r²SCAN run on Al1 Co1 Fe1 Ni1 in #216 finished: Fe 3d PDOS at EF (states/eV/Fe atom) = 0.60, Co 3d PDOS at EF (states/eV/Co atom) = 0.16, Ni 3d PDOS at EF (states/eV/Ni atom) = 0.62, Al 3p PDOS at EF (states/eV/Al atom) = 0.24
r²SCAN+rVV10 run on Bi2 Cl1 In1 Se4 in #12 finished: B/G ratio = 1.79, longitudinal sound velocity = 3.02 km/s, transverse wave speed cT = 1.71 km/s, average speed of sound = 1.90 km/s, T_Debye = 191 K, minimum phonon thermal conductivity = 0.41 W/m-K
r²SCAN shifted to the HSE06 gap run on Cu1 S2 Sc1 Se1 Sr1 in #63 finished: theoretical absorption onset energy minus bandgap = 0.71 eV, photon energy at which the direct absorption coefficient reaches 10 μm⁻¹ = 3.00 eV, direct contribution to the absorption coefficient at 589 nm = 0.85 per μm, ideal solar cell efficiency η (thickness L = 0.5 μm, direct absorption) = 14.7 %
HSE06 run on Cd1 Cu4 S8 Sn2 Zn1 in #111, Al substituting for Zn finished: (+/0) level relative to the valence band maximum = 1.12 eV, (+/0) level's depth below the conduction band minimum = 0.01 eV
r²SCAN run on V2Rh3In in P4/mmm finished: In quadrupolar coupling constant CQ (absolute value) = 105 MHz, highest nuclear quadrupole resonance frequency of indium = 17.6 MHz
r²SCAN run on Ca8Mg2Ag in C2/m finished: lightness in the CIE L*a*b* color space = 86, CIELAB red-green coordinate a* = 1, b* coordinate in CIELAB colour space = 11, chroma (C*ab) = 11
r²SCAN run on Mo1 O1 S3 Sr2 in #2 finished: density = 4.06 g/cm³, formation energy with respect to competing phases = 99 meV/atom, E_coh per atom = 4.98 eV atom⁻¹, total density of states (TDOS) at EF = 0.11 per eV per atom
r²SCAN+U+rVV10 run on Fe(CF3SO3)2·6H2O in P-1 finished: mean atoms-in-molecules (AIM) charge on Fe = 1.57 e, mean atoms-in-molecules (AIM) charge on H = 0.64 e, mean atoms-in-molecules (AIM) charge on C = 1.87 e, mean atoms-in-molecules (AIM) charge on S = 3.46 e, mean atoms-in-molecules (AIM) charge on O = -1.32 e, mean atoms-in-molecules (AIM) charge on F = -0.67 e